Simulation summary

DFT-r2SCAN gives Ta3Fe2OsSb3 in I-4m2 (temperature: 300) a 4-phonon to total scattering rate ratio for heat-carrying modes (phonon BTE, r2SCAN, 300 K) of 3 % and a phonon MFP at 50% of cumulative κ_L at 300 K from the Boltzmann transport equation with r2SCAN of 54.0 nm.
DFT-r2SCAN gives MgBiLiO4 in Imma, #74 (temperature: 300) a 4-phonon to total scattering rate ratio for heat-carrying modes (phonon BTE, r2SCAN, 300 K) of 4 % and a phonon MFP at 50% of cumulative κ_L at 300 K from the Boltzmann transport equation with r2SCAN of 26.6 nm.
DFT-r2SCAN gives ThHgLa2O6 in P63/mmc, #194 (temperature: 300) a 4-phonon to total scattering rate ratio for heat-carrying modes (phonon BTE, r2SCAN, 300 K) of 6 % and a phonon MFP at 50% of cumulative κ_L at 300 K from the Boltzmann transport equation with r2SCAN of 64.7 nm.
DFT-r2SCAN gives cesium diuranate in C2/m, #12 (temperature: 300) a 4-phonon to total scattering rate ratio for heat-carrying modes (phonon BTE, r2SCAN, 300 K) of 22 % and a phonon MFP at 50% of cumulative κ_L at 300 K from the Boltzmann transport equation with r2SCAN of 2.8 nm.